Calculated properties

1. AlN, silicon-yttrium pair ($\mathrm{Si_{Al}}$–$\mathrm{Y_{Al}}$): HSE total magnetization for charge state q = +1 0 μB, total magnetization for charge state q = 0 1 μB, total magnetization for charge state q = -1 0 μB
2. m-HfO$_2$, silicon-vacancy pair ($\mathrm{Si_{Hf}}$–$\mathrm{V_{Hf}}$): HSE (remark: Si_Hf–v_Hf(-4) may not be converged; Si_Hf–v_Hf can rearrange into a lower defect) total magnetization for charge state q = -4 0 μB
3. GaN, beryllium-lithium pair ($\mathrm{Be_{Ga}}$–$\mathrm{Li_{Ga}}$): HSE total magnetization for charge state q = -2 1 μB, total magnetization for charge state q = -3 0 μB